formula & symmetry & case & theory & remark & result \\
\hline
m-HfO2 & - & In–Ti defect pair (In(Hf)–Ti(Hf)) & HSE06 hybrid DFT & - & net spin moment at charge 0 1 μB; net spin moment at charge -1 0 μB; net spin moment at charge -2 1 μB; net spin moment at charge -3 2 μB \\
alpha-quartz O2Si & - & C–Cu defect pair (C(O)–Cu(i)) & HSE06 hybrid DFT & C_O–Cu_i(+3) may not be converged; the host may rearrange around C_O–Cu_i(+3) & net spin moment at charge +3 0 μB \\
alpha-quartz GeO2 & P3121 & Hf on Ge's site next to a vacancy of Ge & HSE06 hybrid DFT & the host may rearrange around Hf_Ge–v_Ge(+2); a lower state of Hf_Ge–v_Ge(+2) may be missing & net spin moment at charge +2 4 μB \\
4H-CSi & P63mc, #186 & B–Be defect pair (B(Si)–Be(Si)) & HSE06 hybrid DFT & - & net spin moment at charge 0 1 μB; net spin moment at charge -1 0 μB; net spin moment at charge -2 1 μB; net spin moment at charge -3 0 μB \\
zinc-blende AsGa & - & As-site N (N(As)) & HSE06 hybrid DFT & - & net spin moment at charge 0 0 μB \\
α-Al2O3 & R-3c & Ge on Al's site & HSE06 hybrid DFT & - & net spin moment at charge +1 0 μB; net spin moment at charge -1 0 μB \\
Cu2O & Pn-3m, #224 & N–Na defect pair (N(O)–Na(Cu)) & HSE06 hybrid DFT & - & net spin moment at charge 0 1 μB; net spin moment at charge -1 0 μB \\
HfO4Zr & Pc, #7 & Hf-site La (La(Hf)), alloy in an ordered configuration & HSE06 hybrid DFT & the host may rearrange around La_Hf(+1) & net spin moment at charge +1 2 μB \\